First-principles data

compound  symmetry  method  L* (CIELAB colour)  CIELAB a* (+ red, − green)  CIELAB yellow-blue coordinate b*  colour coordinate C* (CIELAB)
Ca-Rh-Ir-Ga compound Ca2RhIr3Ga4  P-4m2  DFT (r2SCAN)  82  -1  2  2
Y2AlSn2  P4/mbm  DFT (r2SCAN)  79  1  -2  3
Ca3Rh4Ga2  C2/m  DFT (r2SCAN)  77  2  -1  2
Ca2Au5Ge2 (calcium gold germanide)  P4/mmm  DFT (r2SCAN)  80  1  -4  4
YCu4Ge2  Cmmm  DFT (r2SCAN)  78  0.00  4  4
Ti2AgAl  P4/mmm  DFT (r2SCAN)  75  1  -1  1
Ca-Pd-Au-Ga compound Ca2Pd4AuGa3  P-4m2  DFT (r2SCAN)  84  1  11  11
Y2Cu3Si  Pmm2  DFT (r2SCAN)  82  -2  18  18